According to r2SCAN, PdAl5 [I4/mcm] has a shear modulus of 53.8 GPa, a Young's modulus of 137 GPa, a Poisson ratio of 0.27, a density of 3.98 g/cm³, a hydrostatic bulk modulus of 101 GPa and a universal anisotropy index of 0.33.
At the r2SCAN level, SrMgZn2Al2 [P-3m1] shows a resistivity times mean free path along worst axis of 19.3 ×10⁻¹⁶ Ω m².
According to r2SCAN, NbVMn2 [P4/mmm, tetragonal] has a magnetisation of 0.29 T and a spin polarisation at Fermi level of 9 %.
According to r2SCAN+U, FeO [C2/c] (at 300 K) has a frequency below which heat is carried in 100 nm grains (50%) of 127 cm-1 and a frequency below which heat is carried in 100 nm grains (90%) of 254 cm-1.
At the r2SCAN+rVV10 level, Ge2SiAs3 [C2/m, monoclinic] (at T = 600 K) shows a lattice thermal conductivity (a) of 2.7 W/(m K), a lattice thermal conductivity (b) of 16 W/(m K) and a lattice thermal conductivity (c) of 3.6 W/(m K).
At the r2SCAN level, a ZrNi/6H-SiC (0001) Schottky contact shows an interface energy of 1.23 J/m².
According to r2SCAN, Cu5GaAl2 [I4/mmm] has an elastic constant (C11) of 251 GPa, an elastic constant (C12) of 44.2 GPa, an elastic constant (C13) of 130 GPa, an elastic constant (C33) of 175 GPa, an elastic constant (C44) of 109 GPa and an elastic constant (C66) of 6.1 GPa.
At the r2SCAN level, Mg5Sn2Si2 [Cmce] shows an energy of formation of -0.11 eV/atom.
According to r2SCAN, BaCrN2 [Cmce, orthorhombic] has a bulk over shear modulus of 3.32, a longitudinal sound speed of 4.75 km/s, a transverse sound speed of 2.20 km/s, a mean sound speed of 2.48 km/s, a Debye temperature of 292 K and a minimum lattice thermal conductivity of 0.79 W/(m K).
At the SevenNet-l3i5 (machine-learned potential) level, AgCu2 [I4/mmm, tetragonal] shows a volume of 14.0 Å³/atom.
According to MACE-MPA-0 (machine-learned potential), SrNiRuGe2 [I-4m2, tetragonal] (+1.5% equibiaxial strain in (001)) (remark: without LO-TO splitting) has a top optical phonon of 232 cm-1.
According to r2SCAN, Sr2LaZn9 [R-3m, rhombohedral] has a shear modulus of 21.7 GPa, a Young's modulus of 57.7 GPa, a Poisson ratio of 0.33, a density of 6.26 g/cm³, a hydrostatic bulk modulus of 57.0 GPa and a universal anisotropy index of 0.60.